a rock-salt LiH(100)/tetragonal InGaAs2(112) [zincblende (110)] stack was studied in r2SCAN+rVV10, where its work of separation equals 0.469 J/m², its shortest distance across equals 1.71 Å and its interface dipole equals -2.01 eV.
Within r2SCAN+rVV10, a triclinic Te3SeO8(001)/β-ZrMo2O8(001) stack is found to have a work of separation of 0.37 J/m², a shortest distance across of 2.16 Å and an interface dipole of -1.18 eV.
F-43m AlAs(110) on Fd-3m ZnAl2S4(110) was studied in r2SCAN+rVV10, where its work of separation equals 0.709 J/m², its shortest distance across equals 2.31 Å and its interface dipole equals -0.239 eV.
a fcc Pt(100)/tetragonal CuMnAs(001) stack was studied in r2SCAN+rVV10, where its work of separation equals 4.93 J/m², its shortest distance across equals 2.64 Å and its contact potential equals 1.21 eV.
a trigonal La2O2Se(01-11)/enargite-type Cu3PSe4(010) stack was studied in r2SCAN+rVV10, where its work of separation equals 0.50 J/m², its shortest distance across equals 2.40 Å and its interface dipole equals -0.65 eV.
Within r2SCAN+rVV10, Cu(001) on a La2SiO5(−101) substrate (remark: this method failed a lab check: a work of adhesion's change between two substrates) is found to have a work of separation of 1.02 J/m², a work of adhesion (at most twice the metal's surface energy) of 1.02 J/m² and a contact angle of 120 degrees.
an orthorhombic Nb2C(100)/orthorhombic Zr3AlN(001) stack was studied in r2SCAN+rVV10, where its work of separation equals 3.65 J/m², its shortest distance across equals 2.05 Å and its contact potential equals -0.39 eV.
Within r2SCAN+rVV10, a cubic ScPt3(111)/rhombohedral MoS2(0001) stack (remark: this method failed a lab check: work of separation) is found to have a work of separation of 1.21 J/m².
a monoclinic ZnWO4(010)/orthorhombic Ca2Ge(100) stack was studied in r2SCAN+rVV10, where its work of separation equals 1.21 J/m², its shortest distance across equals 2.27 Å and its interface dipole equals 1.45 eV.
a zircon-type ZrSiO4(110)/rhombohedral CsICl2(10-11) stack was studied in r2SCAN+rVV10, where its work of separation equals 0.55 J/m², its shortest distance across equals 2.12 Å and its interface dipole equals -0.80 eV.
Within r2SCAN+rVV10, a tetragonal K2MgH4(001)/cubic ScNiSb(100) stack is found to have a work of separation of 0.84 J/m², a shortest distance across of 1.60 Å and an interface dipole of -2.98 eV.
Within r2SCAN+rVV10, a rhombohedral AlF3(10-11)/hexagonal MoSe2(0001) stack is found to have a work of separation of 0.16 J/m², a shortest distance across of 3.05 Å and an interface dipole of 0.21 eV.
Within r2SCAN+rVV10, a tetragonal Ga2AsP(100) [zincblende (110)]/β-BaCu4S3(011) stack is found to have a work of separation of 0.814 J/m², a shortest distance across of 2.15 Å and an interface dipole of 0.876 eV.
Within r2SCAN+rVV10, a cubic Mg2Ge(110)/chalcopyrite ZnSnSb2(110) stack is found to have a work of separation of 1.41 J/m², a shortest distance across of 2.52 Å and an interface dipole of -0.594 eV.
a cubic TaIr3(100)/cubic TaC(100) stack was studied in r2SCAN+rVV10, where its work of separation equals 3.74 J/m², its shortest distance across equals 2.02 Å and its contact potential equals 1.53 eV.
a fcc Au(100)/cubic RuAl(100) stack, lattice match 4 was studied in r2SCAN+rVV10, where its work of separation equals 4.25 J/m², its shortest distance across equals 2.82 Å and its contact potential equals 0.799 eV.
a cubic LaCd(110)/orthorhombic LaAsTe(001) stack was studied in r2SCAN+rVV10 (remark: this method failed a lab check: work of separation), where its work of separation equals 1.41 J/m².
a hexagonal CuAlO2(10-10)/rhombohedral Bi2GeTe4(0001) stack was studied in r2SCAN+rVV10, where its work of separation equals 0.380 J/m², its shortest distance across equals 2.73 Å and its interface dipole equals -0.00305 eV.
a hexagonal C(0001)/orthorhombic Ba2ZnBi2(110) stack was studied in r2SCAN+rVV10 (remark: this method failed a lab check: work of separation), where its work of separation equals 0.37 J/m².
Within r2SCAN+rVV10, a rock-salt HoN(100)/orthorhombic AlInN2(010) [wurtzite (10-10)] stack is found to have a work of separation of 1.64 J/m², a shortest distance across of 2.25 Å and an interface dipole of -0.843 eV.
Na(110) on ZrSi2(001) (C49 structure) was studied in r2SCAN+rVV10 (remark: this method failed its lab check), where its work of separation equals 1.06 J/m², its work of adhesion (at most twice the metal's surface energy) equals 0.53 J/m² and its contact angle equals 0 degrees.
a cubic YSb(100)/γ′-Cu3Al(001) stack was studied in r2SCAN+rVV10, where its work of separation equals 1.50 J/m², its shortest distance across equals 2.55 Å and its contact potential equals -0.716 eV.
Within r2SCAN+rVV10, a cubic SrMg(111)/hexagonal V2AlC(0001) stack is found to have a work of separation of 2.60 J/m², a shortest distance across of 2.81 Å and a contact potential of -1.88 eV.
an α-V3S(110)/hexagonal Ru(0001) stack was studied in r2SCAN+rVV10, where its work of separation equals 4.10 J/m², its shortest distance across equals 2.43 Å and its contact potential equals -1.64 eV.